DFT results

ZrSe2.667S0.333 (space group P21/m, No. 11), configurationally random alloy by r2SCAN+rVV10 => E_mix 5.3 meV per atom, solid-solution interaction parameter W 0.071 eV per shared site, density ρ 5.45 g/cm3, relative volume deviation from Vegard's law 0.4 %
La0.375Y0.625VO4 (space group I41/amd), random alloy by r2SCAN => E_mix 10.3 meV per atom, solid-solution interaction parameter W 0.263 eV per shared site, density ρ 4.40 g/cm3, relative volume deviation from Vegard's law 0.1 %
Cr3.75W1.25Si3 (space group I4/mcm, No. 140), configurationally random alloy by r2SCAN => E_mix 6.8 meV per atom, solid-solution interaction parameter W 0.058 eV per shared site, density ρ 8.18 g/cm3, relative volume deviation from Vegard's law 1.8 %
BiV0.5As0.5O4 (space group I41/a, No. 88), configurationally random alloy by r2SCAN => E_mix -1.3 meV per atom, solid-solution interaction parameter W -0.030 eV per shared site, density ρ 7.33 g/cm3, relative volume deviation from Vegard's law 0.0 %
Ta2V0.917Ni0.083O6 (space group P42/mnm), random alloy by r2SCAN+U => E_mix 0.2 meV per atom, solid-solution interaction parameter W 0.022 eV per shared site, density ρ 8.12 g/cm3, relative volume deviation from Vegard's law -0.1 %
MgSi0.75Ge0.25P2 (space group I-42d, No. 122), configurationally random alloy by r2SCAN => E_mix 0.6 meV per atom, solid-solution interaction parameter W 0.014 eV per shared site, density ρ 2.46 g/cm3, relative volume deviation from Vegard's law 0.0 %
Gd0.125Sc0.875AlO3 (space group Pnma), random alloy by r2SCAN => E_mix 14.0 meV per atom, solid-solution interaction parameter W 0.638 eV per shared site, density ρ 4.71 g/cm3, relative volume deviation from Vegard's law 0.3 %
V1.25Mn0.75O5 (space group Pmmn, No. 59), configurationally random alloy by r2SCAN+rVV10 => E_mix 8.9 meV per atom, solid-solution interaction parameter W 0.133 eV per shared site, density ρ 3.57 g/cm3
LaTi0.875Ga0.125O3 (space group Pnma, No. 62), configurationally random alloy by r2SCAN+U => E_mix 2.7 meV per atom, solid-solution interaction parameter W 0.125 eV per shared site, density ρ 6.29 g/cm3
Cu2Cd0.5Fe0.5GeSe4 (space group I-42m, No. 121), configurationally random alloy by r2SCAN => E_mix 2.4 meV per atom, solid-solution interaction parameter W 0.077 eV per shared site, net spin magnetization 0.00 μ_B/atom, density ρ 5.57 g/cm3, relative volume deviation from Vegard's law -0.1 %
In1.5Ga0.5O3 (space group R-3c, No. 167), configurationally random alloy by r2SCAN => E_mix 32.2 meV per atom, solid-solution interaction parameter W 0.429 eV per shared site, density ρ 7.08 g/cm3, relative volume deviation from Vegard's law 0.4 %
Nb0.75Al0.25B2 (space group P6/mmm, No. 191), configurationally random alloy by r2SCAN => E_mix 3.6 meV per atom, solid-solution interaction parameter W 0.057 eV per shared site, density ρ 5.99 g/cm3, relative volume deviation from Vegard's law 0.2 %
Sc0.733Sr0.267Ge (space group Cmcm), random alloy by r2SCAN => E_mix 127.3 meV per atom, solid-solution interaction parameter W 1.302 eV per shared site, density ρ 5.00 g/cm3, relative volume deviation from Vegard's law 0.1 %
Y2.167In3.833WO12 (space group R-3), random alloy by r2SCAN => E_mix 11.7 meV per atom, solid-solution interaction parameter W 0.160 eV per shared site, density ρ 6.88 g/cm3, relative volume deviation from Vegard's law 0.6 %
MoSe0.5S1.5 (space group P63/mmc, No. 194), configurationally random alloy by r2SCAN+rVV10 => E_mix 1.5 meV per atom, solid-solution interaction parameter W 0.012 eV per shared site, density ρ 5.41 g/cm3, relative volume deviation from Vegard's law 0.5 %
AlSb0.364As0.636 (space group F-43m), random alloy by r2SCAN+rVV10 => E_mix 27.0 meV per atom, solid-solution interaction parameter W 0.233 eV per shared site, density ρ 3.96 g/cm3, relative volume deviation from Vegard's law -0.1 %